Sc₅Ru₄Al in P4/mmm was studied in r2SCAN meta-GGA, where its bulk modulus B equals 129 GPa. LaMg₂Zn₂ in I4/mmm was studied in r2SCAN meta-GGA, where its volume per atom equals 23 Å3/atom. Within MS-PBEl, L12 CrNi3 in Pm-3m (+2% uniaxial strain along [001], other dimensions held) is found to have a theoretical energy band gap of 0.0 eV. Within DD-RSH-CAM, BiAlO₂S in P4mm is found to have a theoretical energy band gap of 3.5 eV. N on the O site (N_O) in Sr₆Pd₅O₁₅ in C2 (site 2b at 0 0.32 0.5, in equilibrium with the phases into which the crystal would decompose) was studied in r2SCAN with HSE06 band edges, where its E_form (EF at midgap) equals 4.35 eV. Within r2SCAN meta-GGA, Hf₃C₂N in P-3m1 is found to have a Bader partial charge averaged over Hf sites of 2.09 e, a Bader partial charge averaged over C sites of -2.17 e and a Bader partial charge averaged over N sites of -1.92 e. Within r2SCAN meta-GGA, the dilute limit of Zr doping in Ni₃Sn₄ in C2/m (remark: it replaces Sn; with a chemical potential of 0.0 eV for the replaced atom) is found to have a dissolution energy from the elemental solute of -0.66 eV. corundum-type In2O3 in R-3c was studied in r2SCAN+rVV10, where its shear elastic modulus equals 69 GPa and its E-modulus equals 183 GPa. In the lab, In2O3 (phase not stated) shows a Young's modulus of 160.03 GPa (film, 298 K, crystallised by plasma bombardment at -800 V bias, on glass, 30 nm indentation depth, nanoindentation). FeB-type TiSi in Pnma was studied in DFT (PBEsol) (remark: without LO-TO splitting), where its ω_max(Γ) equals 465 cm^-1. Within DFT (PBEsol), Sr on the Nb site (Sr_Nb) in Li₃NbO₄ in I-43m (1 in 4) is found to have a net spin magnetization integrated over the cell of 3 μ_B and a maximum site-projected spin moment of 0.549 μ_B. Ca₂Ag₃Sn in Fmmm was studied in r2SCAN meta-GGA, where its volume per atom equals 24 Å3/atom. Within r2SCAN with HSE06 band edges, antisite Pd on the Te sublattice (Pd_Te) in BaPdTeO₆ in P312 (in equilibrium with the phases into which the crystal would decompose) is found to have a formation energy in the -1 charge state with the Fermi level at the valence band maximum of 4.96 eV and a formation energy in the -2 charge state with the Fermi level at the valence band maximum of 7.43 eV. Within r2SCAN meta-GGA, the (10-10) surface of TiTe in P63/mmc (ending in Te over 2 Ti) is found to have a half the trace of the surface stress tensor (tensile positive) of 0.2 N/m. Within r2SCAN with HSE06 band edges, S on Cd's site in Cd3BeS4 in I-42m (site 2a at 0 0 0) (remark: further charges may be stable) is found to have a (3+/+) CTL above the VBM of 0.30 eV, a (3+/+) CTL below the CBM of 2.41 eV, a (+/0) CTL above the VBM of 0.68 eV, a (+/0) CTL below the CBM of 2.03 eV, a (0/−) CTL above the VBM of 1.87 eV and a (0/−) CTL below the CBM of 0.83 eV. CsNaMnCl₄Br₂ in I-4m2 was studied in r2SCAN meta-GGA, where its maximum site-projected spin moment equals 3.131 μ_B. Within HSE06 hybrid DFT, Bi₂SeSI₂ in Pm is found to have a theoretical Eg^dir of 2.24 eV, a theoretical band gap in the presence of spin-orbit coupling of 1.12 eV and a theoretical SOC-corrected minimum direct gap of 1.29 eV.